Calculated properties

With r²SCAN + SOC, we obtain for yttrium oxytungstate (P2$_{1}$2$_{1}$2$_{1}$) a magnitude of the valence-band spin splitting of 0.00 meV, a conduction band spin-splitting energy of 6 meV and a coefficient α of the linear-in-k spin splitting in the conduction band of 0.09 eV Å.

Calculations on the yttrium magnesium selenide Y$_{4}$MgSe$_{7}$ (Cm) with r²SCAN + SOC yield a magnitude of the valence-band spin splitting of 0.00 meV, a VB spin-splitting coefficient α of 0.05 eV Å and a conduction band spin-splitting energy of 0.00 meV.

With r²SCAN + SOC, we obtain for ZnTi(BO$_{3}$)$_{2}$ (P2$_{1}$/c) a magnitude of the valence-band spin splitting of 0.00 meV, a VB spin-splitting coefficient α of 0.00 eV Å, a conduction band spin-splitting energy of 0.00 meV and a coefficient α of the linear-in-k spin splitting in the conduction band of 0.00 eV Å.

With r²SCAN + SOC, we obtain for Rb$_{3}$Cd$_{2}$Cl$_{2}$F$_{5}$ (I4/mmm) a magnitude of the valence-band spin splitting of 0.00 meV, a VB spin-splitting coefficient α of 0.00 eV Å, a conduction band spin-splitting energy of 0.00 meV and a coefficient α of the linear-in-k spin splitting in the conduction band of 0.00 eV Å.